Computed values

rhombohedral magnesium hexafluorostannate (MgSnF₆) in R3̄, No. 148 by r2SCAN+rVV10 -> unit cell volume (hexagonal axes, Z = 3) 304.3 Å³, volume per atom 12.68 Å³
hexagonal SrAgSi in P6₃/mmc, No. 194 by optB86b-vdW -> unit cell volume (Z = 2) 149.4 Å³
monoclinic CuAl₅ in P2/m, No. 10 by EAM (force field) -> unit cell volume (6 atoms) 95.16 Å³
orthorhombic KBi₂CuS₄ in Cmc2₁, No. 36 by r2SCAN meta-GGA -> unit cell volume 796.8 Å³, number of formula units Z 4, volume per atom 24.90 Å³
G-phase Zr₆Co₁₆Si₇ by DFT (PBE) -> unit cell volume (116 atoms) 1476 Å³
rhombohedral ordered Sc₀.₇₅Al₀.₂₅N in R3̄m, No. 166 by PET-OMat-S (machine-learned potential) -> unit cell volume (hexagonal axes, 24 atoms) 258.2 Å³, volume per atom 10.76 Å³
cubic MgHfAgZn in F4̄3m, No. 216 by DFT (PBEsol) -> unit cell volume (Z = 4) 280.7 Å³
tetragonal ScRhAuSn in I4̄m2, No. 119 by BEEF-vdW (remark: doubtful: it relaxed to a cell whose proportions differ from the given one's by over 8%) -> unit cell volume (Z = 2) 148.8 Å³, volume per atom 18.60 Å³
tetragonal InCu₂SiS₄ in I4̄2m, No. 121 by PET-MAD-S 1.6 (machine-learned potential) -> unit cell volume (Z = 2) 314.4 Å³
B19 TiPt by MEAM (force field) -> unit cell volume (Z = 2) 63.22 Å³
WZ gallium(III) arsenide by DFT-LDA -> unit cell volume 88.37 Å³, number of formula units Z 2, volume per atom 22.09 Å³
monoclinic ordered TiSi₀.₆₂₅Ge₀.₃₇₅ in P2/m, No. 10 by DFT (PBEsol) -> unit cell volume 235.5 Å³, number of atoms in the cell 16